Calculated properties

crystal & symmetry & functional & result \\
\hline
Ni₃K₂S₂ & R3̄m, No. 166 & DFT-r2SCAN & cell volume V (hexagonal axes) 494.3 Å³; number of formula units Z 3; volume per atom 23.54 Å³ \\
TaV3Cu4 & Pmm2 & DFT-PBEsol & unit cell volume (8 atoms) 103.5 Å³ \\